Calculated properties

| crystal | theory | largest single-axis instantaneous local moment from dynamical mean-field theory [μ_B] | maximum persistent local magnetic moment along one axis in the paramagnetic state (DMFT) [μ_B] | PM-state E_gap (DMFT) [eV] |
|---|---|---|---|---|
| Ruddlesden-Popper MnSr2O4 | PBEsol+DMFT at 600 K, paramagnetic | 3.15 | 2.94 | 1.4 |